{"compound": "tetragonal BaMg2Ir2 intermetallic", "space_group": "No. 139", "method": "r2SCAN", "interband contribution to ε2 at 0.5 eV": 40, "interband contribution to ε2 at 0.75 eV": 35, "interband contribution to ε2 at 1 eV": 27, "interband contribution to ε2 at 1.25 eV": 19, "interband contribution to ε2 at 1.5 eV": 17, "interband contribution to ε2 at 2 eV": 24}
{"compound": "cubic Bi4Si3O12(100) deposited on hexagonal CdSe(11-20)", "method": "r²SCAN+rVV10", "work of separation [J/m2]": 0.49, "shortest interatomic distance across the interface [Å]": 2.12, "interfacial dipole shift [eV]": -0.62}
{"compound": "monoclinic Ti2O(PO4)2·H2O", "space_group": "No. 4", "method": "r2SCAN", "valence-band hole effective mass at an angle of 2° to c [m_e]": 2.8, "m*h,b [m_e]": 3.0, "effective hole mass along a direction tilted 2° from the normal to the b–c plane [m_e]": 8.3}
{"compound": "orthorhombic MgScNO", "space_group": "No. 57", "system": "external pressure of 6 GPa", "method": "HSE06", "effective mass of electrons [m_e]": 0.62}